When the neutral point defect V_Ca in orthorhombic CaZrO3 (Pnma) (calcium chemical potential at its upper limit) is calculated with r²SCAN, the E_f is 9.94 eV.
We ran GGA-PBEsol on the tantalum hafnium indium carbide TaHfInC (P-6m2) (lattice fixed to that of TaNbInC) and found that its ρ_ph(300 K) in the ab plane is 19.85 uOhm cm, its phonon contribution to the c-axis resistivity at 300 K is 35.27 uOhm cm, its electron-phonon coupling parameter is 0.252 and its electron mean free path (EMFP) at 300 K is 10.29 nm.
When Sn4Bi (P21/c) is calculated with r²SCAN+rVV10, the reflectance at 450 nm is 81 %, the reflectance at 550 nm is 83 %, the reflectance at 633 nm is 85 % and the reflectance at 650 nm is 85 %.
We ran r²SCAN on the strontium palladium silver germanide Sr2Pd4AgGe3 (P-4m2) and found that its real part of the dielectric function at 633 nm is -8.6 and its imaginary permittivity ε″ at 633 nm is 10.
When the point defect C_As in barium strontium arsenide Ba2Sr3As4 (P2_1/c) (4e site at (0.0, 0.11, 0.61), most favorable growth conditions for the defect) is calculated with r²SCAN+rVV10 with HSE06 band edges, the charge-state +2 formation energy (E_F at the VB maximum) is 3.09 eV, the charge-state +1 formation energy (E_F at the VB maximum) is 2.83 eV, the charge-state 0 formation energy (E_F at the VB maximum) is 3.40 eV and the charge-state -1 formation energy (E_F at the VB maximum) is 4.38 eV.
When RbAg2FeV2O8 (P-3) is calculated with r²SCAN+U, the electric field gradient V_zz at Rb is -2.79 ×10²¹ V/m², the rubidium electric field gradient (EFG) asymmetry parameter is 0.00, the magnitude of the Rb quadrupole coupling constant is 9.00 MHz, the maximum rubidium nuclear quadrupole resonance (NQR) frequency is 4.50 MHz, the electric field gradient V_zz at Ag is 1.32 ×10²¹ V/m² and the silver electric field gradient (EFG) asymmetry parameter is 0.01.
We ran MACE-MPA-0 (machine-learned potential) on SrBi2Se6 (P-31m) and found that its formation enthalpy is -0.47 eV/atom.
When Sc5As3 (P63/mcm) is calculated with r²SCAN, the DOS within ~0.4 eV of E_F is 0.707 states/eV per atom.
When Li on Ca's site in Ca2ZrTiSi2O10 (P-1) (in the growth that favours it most) is calculated with r²SCAN with HSE06 band edges (remark: further charges may be stable), the charge-state +2 formation energy (E_F at the VB maximum) is 0.53 eV, the charge-state +1 formation energy (E_F at the VB maximum) is 1.29 eV, the charge-state 0 formation energy (E_F at the VB maximum) is 2.25 eV and the charge-state -1 formation energy (E_F at the VB maximum) is 3.36 eV.
We ran r²SCAN on the Ga3Ru/Al2O3 interface (remark: a learned potential made the glass; this method failed a lab check: effective work function on HfO₂) and found that its Φ_m,eff is 3.762 eV.
We ran r²SCAN+D3(BJ)-ATM on ordered Cs0.5Li0.5I (Immm) and found that its average high-frequency dielectric constant is 2.931 and its polarization-averaged long-wavelength refractive index is 1.712.
We ran r²SCAN on the strontium iridium oxide SrIrO4 (C2/c) and found that its stiffness coefficient c44 is 41.1 GPa, its stiffness coefficient c55 is 34.3 GPa, its stiffness coefficient c66 is 25.4 GPa, its stiffness coefficient c15 is -7.1 GPa, its stiffness coefficient c25 is 4.3 GPa and its stiffness coefficient c35 is -31.6 GPa.
When the bismuth gallium vanadium oxide BiGaV2O8 (P-3m1) is calculated with r²SCAN shifted to the HSE06 gap, the ordinary index n_o at 589 nm (E ⊥ c) is 2.18 and the n_c(589 nm) is 2.23.
When Nb3MoMnBeSi2 (C2/m) is calculated with r²SCAN, the incompressibility is 193 GPa.
When Pd(AsF6)2 (P-1) is calculated with HSE, the theoretical bandgap is 4.29 eV.
When LiCoSiO4 (P4_122) (temperature: 300) is calculated with HSE, the largest principal value of the lattice thermal conductivity tensor at 300 K (HSE06, phonon BTE) is 46.89 W/m·K, the average isotopically pure lattice thermal conductivity at 300 K (BTE, HSE06) is 47.57 W/m·K, the fraction of the scattering of heat-carrying phonons arising from four-phonon (4ph) processes in an HSE06 Boltzmann transport calculation at 300 K is 1.3 %, the phonon mean free path at 50% cumulative lattice thermal conductivity at 300 K (BTE, HSE06) is 158.4 nm, the κ_L along a at 300 K (HSE06, BTE) is 46.89 W/m·K and the lattice thermal conductivity κ_b at 300 K from HSE06 BTE calculations is 46.89 W/m·K.